Simulation summary

ZrN (100) (Fm-3m) grown on GeS (100) (Pnma) | r²SCAN+rVV10 (remark: this method failed a lab check: work of separation) | ideal work of separation (W_sep) 0.92 J/m²
LaV3O9 (space group No. 11), small electron polaron | DFT-r2SCAN | stabilisation energy of the self-trapped state 0.50 eV | energy level below the conduction band minimum 1.34 eV | strain energy of the distorted lattice 0.84 eV | barrier height for site-to-site hopping 0.18 eV